Computed values

Dy3Au3Sb4 (space group I-43d) (at 600 K) was studied in r2SCAN meta-GGA, where its median heat-carrier MFP equals 18 nm, its median phonon group velocity (heat-carrying modes) equals 1.8 km/s and its median phonon scattering time for heat-carrying modes equals 11 ps.